First-principles data

[r²SCAN+rVV10 shifted to the HSE06 gap] Cs2NpPbS4 (space group P2/m, #10): long-wavelength index of refraction = 2.36, electronic part of the relative permittivity (εel) = 5.55, RI at 589 nm = 2.59, Δn(λ → ∞) = 0.212, birefringence (λ = 589 nm) = 0.355, photon energy hν at the 1 per micron onset of direct absorption = 2.01 eV
[DFT-r2SCAN] Pt2Ta3Ti3 (space group R32, #155): DOS(EF) = 0.50 per eV per atom
[DFT-HSE06] 4H-CSi (space group P6_3mc, #186), vanadium-for-Si substitution complexed with the Si vacancy (remark: V_Si–v_Si can rearrange into a lower defect): transition level ε(-/2-) measured from the VBM = 2.32 eV, transition level ε(-/2-) measured down from the CBM = 0.82 eV, transition level ε(2-/3-) measured from the VBM = 2.67 eV, transition level ε(2-/3-) measured down from the CBM = 0.47 eV
[r²SCAN+U] Y2FeCrO6 (space group P21/c), at 300 K: median free path of the heat carriers = 56 nm, median group velocity of heat-carrying phonons = 3.7 km s⁻¹, median τ of heat-carrying phonons = 12 ps
[DFT-r2SCAN] Pt4RuSc5 (space group P4/mmm, #123): elastic tensor component C11 = 215 GPa, elastic tensor component C12 = 113 GPa, elastic tensor component C13 = 131 GPa, elastic tensor component C33 = 192 GPa, elastic tensor component C44 = 59.5 GPa, elastic tensor component C66 = 59.4 GPa
[DFT-r2SCAN] Ca2Cu3Si (space group R-3m, #166), on the lattice of Ca2Ir3Si: density of states within about 0.2 eV of the Fermi energy = 0.377 states/eV per atom, direction-averaged Drude plasma frequency = 4.991 eV, Drude ħω_p (ab-plane component) = 4.472 eV, free-carrier plasma energy in the c direction = 5.894 eV, directionally averaged resistivity–mean free path product = 14.60 10⁻¹⁶ Ω m², basal-plane ρλ = 16.98 10⁻¹⁶ Ω m²
[r²SCAN+rVV10] Ca6OP3 (space group Cmc2_1, #36): principal EFG component Vzz at the O site = -1.09 ×10²¹ V/m², oxygen electric field gradient (EFG) asymmetry parameter = 0.16, magnitude of CQ(O) = 0.674 MHz, maximum oxygen nuclear quadrupole resonance (NQR) frequency = 0.201 MHz
[r²SCAN+D4] hexagonal GeSb2Te4: shear modulus μ = 23 GPa, elastic modulus = 54 GPa
[r²SCAN+rVV10] I-42d CuGaSe2(110) on P-3m1 CaMg2Sb2(0001): ideal work of separation (W_sep) = 0.72 J/m^2, minimum atom–atom distance between film and substrate = 2.50 Å, interface dipole (ID) = 1.26 eV
[r²SCAN and HSE06] C3GdNa3O9 (space group Ama2, #40) (remark: signs depend on the cell's orientation): piezoelectric charge coefficient d15 = -3.2 pC/N, piezoelectric charge coefficient d24 = -6.2 pC/N, piezoelectric charge coefficient d31 = -1.6 pC/N, piezoelectric charge coefficient d32 = -2.4 pC/N, piezoelectric charge coefficient d33 = 3.5 pC/N
[DFT-r2SCAN] Ga8NiZr2 (space group P4/mmm, #123): ρλ along the worst axis = 27.9 ×10⁻¹⁶ Ω m²
[DFT-HSE06] RbKAgP (space group P21/m): theoretical minimum direct band gap = 1.86 eV, theoretical band gap in the presence of spin-orbit coupling = 1.84 eV
[DFT-HSE06] (010)-oriented Hg2MgS3 surface (space group Imm2, #44), 18.4 Å film: surface electron affinity = 4.80 eV
[HSE06 + spin-orbit coupling] Sr7W4O19 (space group C2/m), electrons: Seebeck coefficient S at T = 600 K and doping concentration 1e+18 cm⁻³ = -706 μV K⁻¹, Seebeck coefficient S at T = 600 K and doping concentration 1e+19 cm⁻³ = -507 μV K⁻¹, Seebeck coefficient S at T = 600 K and doping concentration 1e+20 cm⁻³ = -309 μV K⁻¹, Seebeck coefficient S at T = 600 K and doping concentration 1e+21 cm⁻³ = -111 μV K⁻¹
[DFT-r2SCAN] CaGd4O7 (space group P-1, #2): mean net atomic charge of Ca from Bader analysis = 1.55 e, mean net atomic charge of Gd from Bader analysis = 2.10 e, mean net atomic charge of O from Bader analysis = -1.42 e
[DFT-r2SCAN] Cu5InSi (space group P4/mmm, #123): shortest Cu–Si distance = 2.36 Å, closest Cu–Cu contact distance = 2.58 Å, shortest Cu–In distance = 2.68 Å